{"formula": "Mg3HgS2SeTe", "sg": "Cm", "xc": "HISS", "remark": "doubtful", "harmonic mean of the directional hole effective masses [m_0]": 0.636}
{"formula": "Sr2CaAs2", "sg": "Ibam", "case": "at 600 K", "xc": "r2SCAN+rVV10", "50% quantile of the κ_L-weighted phonon frequency distribution [1/cm]": 66, "90% quantile of the κ_L-weighted phonon frequency distribution [1/cm]": 212}
{"formula": "Zr6CuAuAl4", "sg": "I4/mmm", "xc": "DFT-PBEsol", "electronic density of states near the Fermi level (within about 0.4 eV) [states/eV per atom]": 0.697}
{"formula": "Mn3PtO8", "sg": "R-3m", "xc": "r2SCAN+U+rVV10", "absolute difference between majority- and minority-spin VBM energies [eV]": 0.29, "energy separation between the spin-up and spin-down conduction band minima [eV]": 0.78}
{"formula": "BaHfP2", "sg": "C2/m", "xc": "DFT-r2SCAN", "lattice constant a [Å]": 6.866, "lattice constant b [Å]": 3.965, "c [Å]": 7.575, "ρ [g cm⁻³]": 6.383, "mean nearest-neighbor separation [Å]": 2.809, "mean bond length at the P site for 3-fold coordination [Å]": 2.686}
{"formula": "BaCa3Rh", "sg": "Imm2", "xc": "DFT-r2SCAN", "Ca–Rh nearest-neighbor distance [Å]": 2.80, "Ba–Rh nearest-neighbor distance [Å]": 2.87}
{"formula": "wadeite-type Rb2HfSi3O9", "xc": "r2SCAN shifted to the HSE06 gap", "zero-frequency electronic refractive index": 1.63, "optical permittivity ε_opt": 2.67, "refractive index at a wavelength of 589 nm": 1.65, "static electronic birefringence": 0.023, "birefringence at 589 nm": 0.024, "Abbe's number": 67}
{"formula": "Hf3TiRu4", "sg": "Pmmm", "xc": "DFT-r2SCAN", "occupation n_5d per Hf atom": 2.9, "centre of gravity of the occupied Hf 5d states with respect to the Fermi energy [eV]": -3.14, "occupation n_3d per Ti atom": 2.7, "centre of gravity of the occupied Ti 3d states with respect to the Fermi energy [eV]": -2.62, "occupation n_4d per Ru atom": 7.4, "centre of gravity of the occupied Ru 4d states with respect to the Fermi energy [eV]": -2.93}
{"formula": "LiNdSn2O6", "sg": "Pmc21", "xc": "DFT-r2SCAN", "remark": "4f moments left out", "magnetic moment [μB/atom]": 0.00}
{"formula": "sapphire (aluminum oxide)", "case": "O self-interstitial (O_i)", "xc": "DFT-r2SCAN", "remark": "the host may rearrange around O_i(+2)", "double donor level (+2/+1) above E_v [eV]": -0.36}
{"formula": "NbMo2ReS8", "sg": "Pmm2", "case": "F substituting for S (next to 1 Mo and 2 Nb), 1 in 16", "xc": "r2SCAN+D3(BJ)-ATM", "electronic density of states near the Fermi level (within about 0.4 eV) [states/eV per atom]": 0.309}
{"formula": "MgMnP", "sg": "P4/nmm", "xc": "DFT-r2SCAN", "remark": "metallic, and in good metals electrons carry most of the heat", "Pugh's ductility index (B/G)": 1.25, "longitudinal acoustic velocity [km s⁻¹]": 6.01, "S-wave velocity V_S [km s⁻¹]": 3.74, "mean sound velocity v_m [km s⁻¹]": 4.12, "Debye temperature [K]": 493, "κ_ph,min [W/mK]": 1.2}